Calculated properties

6H-BaFeO3 (P63/mmc) by r2SCAN+U -> unit cell volume 385.2 Å³, number of atoms in the cell 30
CoNiCu2 intermetallic (I-4m2, tetragonal) by EAM (force field) -> unit cell volume 91.01 Å³, number of atoms in the cell 8, volume per atom 11.38 Å³
IrSn intermetallic (R-3m, rhombohedral) by HSE06 -> unit cell volume (hexagonal axes) 106.3 Å³, number of formula units Z 3
Rb2Ge2Se5 (C2/c, monoclinic) by r2SCAN+rVV10 -> unit cell volume (Z = 8) 2312 Å³
Cs2RbMg3H9 (R-3m) by SG4 -> unit cell volume (hexagonal axes, 45 atoms) 701.9 Å³
La2Pd6Al intermetallic (P-3m1, trigonal) by r2SCAN -> unit cell volume 170.9 Å³, number of formula units Z 1
Fe2O2(TeO3) (P21/c, monoclinic) by r2SCAN+U -> unit cell volume (32 atoms) 404.2 Å³
gadolinium nickel silicide GdNiSi (I41md, tetragonal) by r2SCAN -> unit cell volume 220.4 Å³, number of formula units Z 4
MoZnInF6 (P312) by mBEEF -> unit cell volume 157.9 Å³, number of formula units Z 1, volume per atom 17.55 Å³
hafnium titanium indium boride HfTi2InB (P4/mmm, tetragonal) by HSE06 -> unit cell volume (Z = 1) 85.42 Å³
scandium iron gallium carbide Sc2FeGaC (P4/mmm, tetragonal) by PET-OMat-S (machine-learned potential) -> unit cell volume 75.56 Å³, number of atoms in the cell 5
barium iridium arsenide BaIrAs2 (Cmcm, orthorhombic) by r2SCAN -> unit cell volume (16 atoms) 367.4 Å³
gallium neptunium bromide GaNpBr4 (Imma, orthorhombic) by r2SCAN+rVV10 -> unit cell volume (24 atoms) 883.9 Å³
SrCaPtCuAl4 (Pm, monoclinic) by r2SCAN -> unit cell volume (8 atoms) 166.6 Å³, volume per atom 20.83 Å³
potassium zinc thallium antimonide KZn4TlSb4 (Pmc21, orthorhombic) by r2SCAN -> unit cell volume (Z = 2) 542.4 Å³
PbO-type FeTe by r2SCANh -> unit cell volume (Z = 2) 109.8 Å³, volume per atom 27.46 Å³
Pb2Zn2SeTe3 (P3m1) by PBEsol -> unit cell volume 271.5 Å³, number of formula units Z 1, volume per atom 33.94 Å³
aluminum lead tantalum oxide AlPb2TaO6 (Pmm2, orthorhombic) by r2SCAN -> unit cell volume 122.5 Å³, number of atoms in the cell 10, volume per atom 12.25 Å³
Pb5S2Br6 (C2/m, monoclinic) by HSE06+D3 -> unit cell volume 782.3 Å³, number of formula units Z 2, volume per atom 30.09 Å³
InGaAs2 (Pmn21) by PBEsol -> unit cell volume 202.8 Å³, number of formula units Z 2
lithium cobalt manganese oxide Li2CoMn3O8 (R3m, rhombohedral) by PBEsol -> unit cell volume (hexagonal axes, Z = 3) 395.4 Å³
ruthenium silicide RuSi2 (Fm-3m, cubic) by SevenNet-l3i5 (machine-learned potential) -> unit cell volume 184.0 Å³, number of atoms in the cell 12, volume per atom 15.34 Å³
BaMgGeO4 (I-4, tetragonal) by r2SCAN -> unit cell volume (14 atoms) 228.5 Å³
scandium titanium iron silicide Sc2TiFe2Si3 (Cmcm, orthorhombic) by PBE -> unit cell volume 483.2 Å³, number of atoms in the cell 32
titanium carbide TiC (P63/mmc, hexagonal) by MEAM (force field) -> unit cell volume 44.41 Å³, number of formula units Z 2, volume per atom 11.10 Å³
NaTlCdSe2 (C2/m) by optB88-vdW -> unit cell volume (20 atoms) 574.1 Å³
bismuth indium gallium oxide BiInGa2O6 (R3, rhombohedral) by PBEsol -> unit cell volume (hexagonal axes) 345.8 Å³, number of formula units Z 3
Ta2Ru5P (Pbam) by r2SCAN -> unit cell volume 226.7 Å³, number of atoms in the cell 16
BaIn2 intermetallic (P4/nmm, tetragonal) by PET-OMAD-S (machine-learned potential) -> unit cell volume (Z = 2) 199.0 Å³
tantalum vanadium niobium telluride TaVNbTe6 (Cm, monoclinic) by PBEsol -> unit cell volume 447.3 Å³, number of atoms in the cell 18
TmCuIn2 intermetallic (I4/mmm, tetragonal) by r2SCAN -> unit cell volume 330.9 Å³, number of atoms in the cell 16, volume per atom 20.68 Å³
Ni16Ge15Bi (Pm, monoclinic) by r2SCAN -> unit cell volume (32 atoms) 438.7 Å³